Simulation summary

- ordered In0.4Ga0.4Al0.2Sb (C222_1, orthorhombic): GGA-PBEsol (remark: doubtful: it relaxed to a cell whose proportions differ from the given one's by over 8%) total-energy difference E − E(ordered I-4m2) -1.533 meV/atom
- CsCdPO4 (P2_1, monoclinic): r2SCAN meta-GGA 2p orbital population per O atom (occupied states) 5.1, O 2p-band center vs. VBM (occupied states) -2.47 eV
- non-crystalline Ge-Se-Te-Sb (29 at.% Se, 15 at.% Te and 9 at.% Sb, balance Ge): r2SCAN+rVV10 (remark: a learned potential made the glass; its conductivities tend to be high) κ_min (Cahill-Pohl, 300 K) 0.35 W/mK, Cahill-Pohl minimum thermal conductivity at high temperature 0.36 W/mK, longitudinal speed of sound 2.83 km s⁻¹, shear-wave velocity V_S 1.56 km s⁻¹
- δ-CsPbI3: r2SCAN+rVV10 5p orbital population per Cs atom (occupied states) 6.0, Cs 5p-band center vs. VBM (occupied states) -7.44 eV, 6s orbital population per Pb atom (occupied states) 2.0, Pb 6s-band center vs. VBM (occupied states) -6.82 eV, 6p orbital population per Pb atom (occupied states) 1.6, 5p orbital population per I atom (occupied states) 5.4
- ZrSBr (Pmmn, orthorhombic): HSE06 hybrid DFT computed band gap 0.00 eV
- Ca3Ga2Sn2SiO12 (I41/acd), at 300 K: r2SCAN meta-GGA percentage ratio of third-order to harmonic forces under classical thermal sampling 14, percentage contribution of four-phonon processes to the scattering of heat-carrying phonons 4, off-diagonal contribution to lattice thermal conductivity in percent 12
- AgMg2AlSe4 (I-42m), (101) surface, ending in half a plane of Ag over Se, from the bulk band edges: HSE06 hybrid DFT CBM depth below vacuum 3.55 eV
- CoNi8 (I4/mmm, tetragonal): r2SCAN meta-GGA ω_max 303 cm-1, average phonon frequency 214 cm-1, Debye temp. (from avg. phonon frequency) 410 K, largest gap in the vibrational density of states (VDOS) 0 cm-1, vibrational zero-point energy 39.8 meV/atom, heat capacity per unit mass at constant volume and 298 K 0.387 J g⁻¹ K⁻¹